* MgGe2O5 (space group P-1), Li on Mg's site: r2SCAN with HSE06 band edges (remark: further charges may be stable) acceptor ionization energy (0/-) 1.42 eV, (0/-) level's depth below the conduction band minimum 3.24 eV
* 4H-carborundum, H interstitial defect paired with a Ge-for-Si substitution (H$_{\mathrm{i}}$–Ge$_{\mathrm{Si}}$): HSE06 hybrid DFT (+/-) level relative to the valence band maximum 1.81 eV, (+/-) level's depth below the conduction band minimum 1.33 eV
* wollastonite (CaSiO3) (space group P-1), Cl on O's site, site 2i at 0.24 0.63 0.52: HSE06 hybrid DFT (+/-) level relative to the valence band maximum 4.97 eV, (+/-) level's depth below the conduction band minimum 1.70 eV
* Mg$_{2}$CdTe$_{3}$ (space group Cc), Te vacancy defect (VTe), position 4a, x/a = 0.37, y/b = 0.09, z/c = 0.12: DD-RSH-CAM (remark: further charges may be stable) (2+/0) level relative to the valence band maximum 1.67 eV, (2+/0) level's depth below the conduction band minimum 1.63 eV, (0/2-) level relative to the valence band maximum 2.70 eV, (0/2-) level's depth below the conduction band minimum 0.60 eV